Calculated properties

| formula | space group | case | functional | result |
|---|---|---|---|---|
| double perovskite OsLa2LiO6(010) | - | O-terminated, with O beneath | r²SCAN | moment within spheres of topmost atoms (Os) 1.18 μB |
| FeCr2Te4 | C2/m | (100) surface, ending in half a plane of Cr over 2 Te | r²SCAN | moment within spheres of topmost atoms (Cr) 3.32 μB; moment within spheres of topmost atoms (Fe) 3.22 μB |
| K2NiF4-type RuBa2O4(001) | - | O-terminated, with Ba beneath | r²SCAN | moment within spheres of topmost atoms (Ru) 1.15 μB |
| Ru2ScSr6O12(100) | C2/m, #12 | terminated by half a layer of O, with O beneath | r²SCAN | moment within spheres of topmost atoms (Ru) 1.31 μB |
| 1T-lithium vanadium disulfide(0001) | - | terminated by half a layer of Li, with S beneath | r²SCAN | moment within spheres of topmost atoms (V) 1.62 μB |
| Fe3NiN | Pm-3m | (110) surface, ending in half a plane of Fe over FeNiN | r²SCAN | moment within spheres of topmost atoms (Fe) 2.87 μB; moment within spheres of topmost atoms (Ni) 0.93 μB |
| Ga4V2Zr(100) | I4/mmm, #139 | terminated by 2 Ga, with ZrV2 beneath | r²SCAN | moment within spheres of topmost atoms (V) 1.65 μB |
| α-AgF2 | Pbca | (001) surface, ending in F over Ag | r²SCAN | moment within spheres of topmost atoms (Ag) 0.46 μB |
| MnBa3N3(0001) | P63/m, #176 | MnBa3N3-terminated, with MnBa3N3 beneath | r²SCAN | moment within spheres of topmost atoms (Mn) 0.22 μB |
| tetragonal MnCuAs | P4/nmm | (100) surface, ending in half a plane of MnCuAs over MnCuAs | r²SCAN | moment within spheres of topmost atoms (Mn) 3.93 μB |
| cubic double perovskite strontium chromium rhenium oxide(110) | - | terminated by half a layer of O, with Sr2CrReO2 beneath | r²SCAN | moment within spheres of topmost atoms (Cr) 2.25 μB; moment within spheres of topmost atoms (Re) 0.32 μB |
| SrNi2(PO4)2·2H2O(001) | C2/m, #12 | terminated by half a layer of Ni, with OH beneath | r2SCAN+U | moment within spheres of topmost atoms (Ni) 1.69 μB |
| IrMnSi(101) | Pnma, #62 | MnSi-terminated, with Mn beneath | r²SCAN | moment within spheres of topmost atoms (Mn) 3.93 μB |
| orthorhombic copper metagermanate(001) | Pmma, #51 | O-terminated, with Ge and 2 O beneath | r2SCAN+rVV10 | moment within spheres of topmost atoms (Cu) 0.68 μB |
| CuNi3(102) | P4/mmm, #123 | CuNi3-terminated, with CuNi3 beneath | r²SCAN | moment within spheres of topmost atoms (Ni) 0.80 μB |